Simulation summary

Cd2HfO4 [Pbam, no. 55] by DFT-HSE06 → volume of the conventional unit cell (14 atoms) 182.4 Å³
Ti5Rh3 [Im-3m, no. 229] by DFT-PBEsol → volume of the unit cell 233.7 Å³, number of atoms in the cell 16, volume per atom 14.61 Å³
orthorhombic LaTiO3 [Pnma, no. 62] by DFT-r2SCAN → unit cell volume 246.3 Å³, number of formula units Z 4
KMnI3 [Pnma, no. 62] by r2SCAN+U+rVV10 → unit-cell volume (20 atoms) 711.0 Å³
Zr5Ru [Cmmm, no. 65] by DFT-HSE06 → unit-cell volume 255.2 Å³, number of formula units Z 2
GeSnC [P3m1, no. 156] by PET-OMat-S (machine-learned potential) → unit cell volume (Z = 2) 114.7 Å³
CsAgPbF6 [P312, no. 149] by DFT-PBEsol → conventional cell volume (9 atoms) 200.4 Å³
Mn7Ti4O18 [P3] by r2SCAN+U → unit-cell volume (Z = 1) 315.8 Å³
Sn2Ge3STe4 [Cm, no. 8] by DFT-PBEsol → unit cell volume 551.4 Å³, number of formula units Z 2
Ti2CuZn [I4/mmm, no. 139] by DFT-r2SCAN → cell volume V (Z = 2) 116.9 Å³
rock salt MgS [Fm-3m, no. 225] by AFQMC → unit cell volume (8 atoms) 139.6 Å³, volume per atom 17.44 Å³
Pb4(BO3)2(SO4) [P2_1/c, no. 14] by PBE0 → unit cell volume 1025 Å³, number of atoms in the cell 68
Al3NPAs [P3m1, no. 156] by CAM-B3LYP → conventional cell volume (Z = 2) 209.7 Å³, volume per atom 17.47 Å³
YCu2 [Imma, no. 74] by revPBE+D3 → unit cell volume 201.7 Å³, number of atoms in the cell 12
ZrCl4 [P2/c] by PBE+D3(BJ) → cell volume (10 atoms) 275.5 Å³, volume per atom 27.55 Å³
MgC2 [C2/m, no. 12] by r2SCAN-L → unit-cell volume 142.6 Å³, number of atoms in the cell 12, volume per atom 11.88 Å³
Heusler MnNi2Ge by PET-OMat-S (machine-learned potential) → unit cell volume 193.5 Å³, number of formula units Z 4
Cu2GeSe3 [Cmc21] by DFT-HSE06 → volume of the conventional unit cell (24 atoms) 525.4 Å³
AlBN2 [P21/c] by DFT-r2SCAN → conventional cell volume (Z = 4) 153.9 Å³
Cu2CdSnTe4 [I-42m, no. 121] by vdW-DF2 → cell volume 550.3 Å³, number of formula units Z 2, volume per atom 34.39 Å³
Ti3MoN5 [P2_1, no. 4] by DFT-r2SCAN → volume of the conventional unit cell 552.4 Å³, number of formula units Z 6
Ca2AuZn [Amm2, no. 38] by DFT-r2SCAN → unit-cell volume (8 atoms) 204.8 Å³, volume per atom 25.60 Å³
ordered CdS0.8Se0.2 [R3m, no. 160] by Stillinger-Weber (force field) → unit cell volume (hexagonal axes, 30 atoms) 761.6 Å³, volume per atom 25.39 Å³
VPd6In [P4/mmm, no. 123] by PET-OMat-S (machine-learned potential) → unit cell volume (8 atoms) 124.2 Å³